Computed values

* Cs₂Zn₃GeP₄ (space group #21): r²SCAN+rVV10 unsigned quadrupole coupling constant (QCC) of Ge 9.79 MHz, maximum germanium nuclear quadrupole resonance (NQR) frequency 1.63 MHz, main component V_zz of the EFG tensor at P 6.00 ×10²¹ V/m², EFG asymmetry (P) 0.06